Simulation summary

Task: estimate the r2SCAN+U result for MnZrSnO6 in P42nm, tetragonal (T/K = 300).
Answer: frequency ω at which the normalized cumulative κL reaches 50% 84 1/cm and frequency ω at which the normalized cumulative κL reaches 90% 210 1/cm

Task: estimate the r2SCAN result for Zr5Ge4 in P41212, tetragonal (T/K = 600).
Answer: frequency ω at which the normalized cumulative κL reaches 50% 59 1/cm and frequency ω at which the normalized cumulative κL reaches 90% 152 1/cm